Calculated properties

Fe3ZnB2 [C2/m] by r2SCAN -> E_above_hull 42 meV atom⁻¹, E_coh 4.81 eV atom⁻¹, DOS at the Fermi level 0.42 per eV per atom, unrenormalized Sommerfeld coefficient γ_0 5.94 mJ/(mol K²), theoretical density 7.31 g/cm3
Ba12SrPd7 [R-3] by r2SCAN -> E_above_hull 28 meV atom⁻¹, E_coh 3.19 eV atom⁻¹, DOS at the Fermi level 0.40 per eV per atom, unrenormalized Sommerfeld coefficient γ_0 19.0 mJ/(mol K²), theoretical density 4.70 g/cm3
CrCoP2 [P2_1/m, no. 11] by r2SCAN -> E_above_hull 58 meV atom⁻¹, E_coh 4.23 eV atom⁻¹, DOS at the Fermi level 0.54 per eV per atom, unrenormalized Sommerfeld coefficient γ_0 5.08 mJ/(mol K²), theoretical density 5.55 g/cm3
YCuAl2 [R-3m, no. 166] by r2SCAN -> E_above_hull 18 meV atom⁻¹, E_coh 4.30 eV atom⁻¹, DOS at the Fermi level 0.53 per eV per atom, unrenormalized Sommerfeld coefficient γ_0 5.00 mJ/(mol K²), theoretical density 4.79 g/cm3
CaIrGaAl [C2/m, no. 12] by r2SCAN -> E_above_hull 64 meV atom⁻¹, E_coh 4.63 eV atom⁻¹, DOS at the Fermi level 0.47 per eV per atom, unrenormalized Sommerfeld coefficient γ_0 4.40 mJ/(mol K²), theoretical density 6.94 g/cm3, DFT+SOC formation energy -0.713 eV atom⁻¹
CaMgPdAg [F-43m] by r2SCAN -> E_above_hull 101 meV atom⁻¹, E_coh 3.10 eV atom⁻¹, DOS at the Fermi level 0.38 per eV per atom, unrenormalized Sommerfeld coefficient γ_0 3.56 mJ/(mol K²), theoretical density 5.76 g/cm3
Fe2NiAl [F-43m, no. 216] by r2SCAN -> E_above_hull 50 meV atom⁻¹, E_coh 4.68 eV atom⁻¹, DOS at the Fermi level 0.31 per eV per atom, unrenormalized Sommerfeld coefficient γ_0 2.92 mJ/(mol K²), theoretical density 7.06 g/cm3
ThCr2Si2-type CeIr2Si2 by r2SCAN -> E_above_hull 0.0 meV atom⁻¹, E_coh 6.64 eV atom⁻¹, DOS at the Fermi level 0.57 per eV per atom, unrenormalized Sommerfeld coefficient γ_0 6.65 mJ/(mol K²), theoretical density 11.34 g/cm3, DFT+SOC formation energy -1.115 eV atom⁻¹ [experimental value: CeIr2Si2 (phase not stated): Sommerfeld coefficient 60 mJ/(mol K²)]
Tb11Ni4In9 [Cmmm] by r2SCAN -> E_above_hull 0.0 meV atom⁻¹, DOS at the Fermi level 0.50 per eV per atom, unrenormalized Sommerfeld coefficient γ_0 28.3 mJ/(mol K²), theoretical density 8.83 g/cm3
Hf2ZrCu [P4/mmm, no. 123] by r2SCAN -> E_above_hull 53 meV atom⁻¹, E_coh 5.64 eV atom⁻¹, DOS at the Fermi level 0.67 per eV per atom, unrenormalized Sommerfeld coefficient γ_0 6.32 mJ/(mol K²), theoretical density 10.79 g/cm3, DFT+SOC formation energy -0.070 eV atom⁻¹
CePd6Cd [P4/mmm, no. 123] by r2SCAN -> E_above_hull 0.0 meV atom⁻¹, E_coh 4.32 eV atom⁻¹, DOS at the Fermi level 0.24 per eV per atom, unrenormalized Sommerfeld coefficient γ_0 4.56 mJ/(mol K²), theoretical density 11.09 g/cm3
YScPd14 [P4/mmm] by r2SCAN -> E_above_hull 28 meV atom⁻¹, E_coh 4.53 eV atom⁻¹, DOS at the Fermi level 0.82 per eV per atom, unrenormalized Sommerfeld coefficient γ_0 30.9 mJ/(mol K²), theoretical density 10.74 g/cm3
La3Ir4Si4 [Immm, no. 71] by r2SCAN -> E_above_hull 31 meV atom⁻¹, E_coh 6.44 eV atom⁻¹, DOS at the Fermi level 0.50 per eV per atom, unrenormalized Sommerfeld coefficient γ_0 13.1 mJ/(mol K²), theoretical density 10 g/cm3, DFT+SOC formation energy -1.071 eV atom⁻¹
CuPt4S8 [R-3m] by r2SCAN -> E_above_hull 78 meV atom⁻¹, E_coh 4.23 eV atom⁻¹, DOS at the Fermi level 0.18 per eV per atom, unrenormalized Sommerfeld coefficient γ_0 5.5 mJ/(mol K²), theoretical density 7.37 g/cm3, DFT+SOC formation energy -0.368 eV atom⁻¹
Sc2MnPtC [P4/mmm, no. 123] by r2SCAN -> E_above_hull 0.0 meV atom⁻¹, E_coh 5.71 eV atom⁻¹, DOS at the Fermi level 0.33 per eV per atom, unrenormalized Sommerfeld coefficient γ_0 3.90 mJ/(mol K²), theoretical density 7.58 g/cm3, DFT+SOC formation energy -0.780 eV atom⁻¹
CoBe2 [Cmcm] by r2SCAN -> E_above_hull 2 meV atom⁻¹, E_coh 4.33 eV atom⁻¹, DOS at the Fermi level 0.30 per eV per atom, unrenormalized Sommerfeld coefficient γ_0 2.13 mJ/(mol K²), theoretical density 5.16 g/cm3
Li3Pd4Ga2 [P-3m1, no. 164] by r2SCAN -> E_above_hull 5 meV atom⁻¹, E_coh 3.62 eV atom⁻¹, DOS at the Fermi level 0.25 per eV per atom, unrenormalized Sommerfeld coefficient γ_0 5.31 mJ/(mol K²), theoretical density 7.90 g/cm3
Pa3Hg [P4/mmm] by r2SCAN -> E_above_hull 0.0 meV atom⁻¹, E_coh 4.93 eV atom⁻¹, DOS at the Fermi level 1.69 per eV per atom, unrenormalized Sommerfeld coefficient γ_0 15.96 mJ/(mol K²), theoretical density 15.32 g/cm3, DFT+SOC formation energy -0.060 eV atom⁻¹
Y3Co7Si2 [R-3m] by r2SCAN -> E_above_hull 88 meV atom⁻¹, E_coh 4.88 eV atom⁻¹, DOS at the Fermi level 0.61 per eV per atom, unrenormalized Sommerfeld coefficient γ_0 17.3 mJ/(mol K²), theoretical density 6.99 g/cm3
YRhGa [Pnma, no. 62] by r2SCAN -> E_above_hull 0.0 meV atom⁻¹, E_coh 5.08 eV atom⁻¹, DOS at the Fermi level 0.57 per eV per atom, unrenormalized Sommerfeld coefficient γ_0 3.99 mJ/(mol K²), theoretical density 7.69 g/cm3
Cs2NaYbI6 [Fm-3m, no. 225] by r2SCAN+rVV10 -> E_above_hull 15 meV atom⁻¹, E_coh 2.95 eV atom⁻¹, DOS at the Fermi level 0.63 per eV per atom, unrenormalized Sommerfeld coefficient γ_0 14.8 mJ/(mol K²), theoretical density 4.64 g/cm3, DFT+SOC formation energy -1.585 eV atom⁻¹
La3Mg2Ag4 [C2/m] by r2SCAN -> E_above_hull 30 meV atom⁻¹, E_coh 3.21 eV atom⁻¹, DOS at the Fermi level 0.60 per eV per atom, unrenormalized Sommerfeld coefficient γ_0 12.69 mJ/(mol K²), theoretical density 6.49 g/cm3
Y2AgAu4Al3 [P-4m2, no. 115] by r2SCAN -> E_above_hull 87 meV atom⁻¹, E_coh 4.20 eV atom⁻¹, DOS at the Fermi level 0.57 per eV per atom, unrenormalized Sommerfeld coefficient γ_0 13.3 mJ/(mol K²), theoretical density 9.61 g/cm3, DFT+SOC formation energy -0.669 eV atom⁻¹
Sr2Pt9Al16 [Immm, no. 71] by r2SCAN -> E_above_hull 0.0 meV atom⁻¹, E_coh 5.16 eV atom⁻¹, DOS at the Fermi level 0.32 per eV per atom, unrenormalized Sommerfeld coefficient γ_0 20.2 mJ/(mol K²), theoretical density 8.54 g/cm3, DFT+SOC formation energy -0.997 eV atom⁻¹